First-principles data

AuCu3-type YTl3 (Pm-3m), (111) surface, 10.8 Å film by r2SCAN meta-GGA → average nearest-neighbor distance 3.255 Å, film thickness t from the outermost nuclear positions 8.654 Å, shortest interatomic distance 3.190 Å
Ba3In2P4 (C2/c), (101) surface, ending in In over P, from the bulk band edges by r2SCAN+rVV10 → surface electron affinity (EA) 2.17 eV
orthorhombic ClGeH₂I (#33), at 2 GPa by SevenNet-0+D3(BJ) (machine-learned potential) (remark: doubtful: it relaxed to a cell whose proportions differ from the given one's by over 8%) → mean atomic volume 21.4 Å^3/atom
tetragonal ordered Cd₀.₅Zn₀.₅Se (#122), point defect Ni_Zn, in the growth limit that most favours this defect by r2SCAN+rVV10 with HSE06 band edges → E_f(q = +2, EF = E_VBM) 0.93 eV, E_f(q = +1, EF = E_VBM) 0.22 eV, E_f(q = 0, EF = E_VBM) 0.51 eV, E_f(q = -1, EF = E_VBM) 2.32 eV
monoclinic ordered Ba₀.₅Sr₁.₅Zn (#12) by r2SCAN meta-GGA → shortest interatomic distance 2.582 Å
tetragonal Al₂BaLaO₆ (#123) by DFT-LDA → N(E) within ~0.2 eV of EF 0.745 states/eV per atom
monoclinic GeN₂OSi (#8) by r2SCAN meta-GGA → B0 118 GPa
trigonal BiCl₆KSr (#163) by r2SCAN+rVV10 → F_vib(50 K) 21 meV/atom, F_vib(100 K) 14 meV/atom, F_vib(200 K) -14 meV/atom, F_vib(298 K) -54 meV/atom, F_vib(600 K) -219 meV/atom, F_vib(1000 K) -498 meV/atom
cubic CeP₁₂Ru₄ (#204), temperature: 600 K by r2SCAN meta-GGA → phonon thermal conductivity (κph) 7.2 W/mK, monoisotopic lattice thermal conductivity 7.4 W/mK, polycrystalline lattice thermal conductivity (100 nm grain size) 5.0 W/mK, lattice thermal diffusivity αL 2.8 mm²/s, CV 2.57 MJ/(m³ K), heat-capacity-weighted relative anharmonic linewidth (% of phonon frequency) 0.75
orthorhombic AlSi₃Sr₂ (#44) by r2SCAN meta-GGA → dNN(Si–Si) 2.35 Å, shortest Al–Si distance 2.45 Å, shortest Sr–Si distance 3.19 Å
tetragonal CaCdO₈S₂ (#119) by r2SCAN+U, scaled to measurement → Mn²⁺ emission energy (r2SCAN+U) 2.63 eV
monoclinic MoO₁₂Pu₃Rb₂ (#5) by r2SCAN meta-GGA → cohesive energy (E_coh) 5.39 eV per atom, mass per unit volume 6.10 g/cm^3, spin-orbit-corrected formation energy per atom -2.627 eV per atom